First-principles data

BaAlSiF (P3m1) by r2SCAN+rVV10 => heat of formation -1.71 eV per atom
Ca(HSO4)2·H2O (C2/c) by r2SCAN+rVV10 => heat of formation -1.65 eV per atom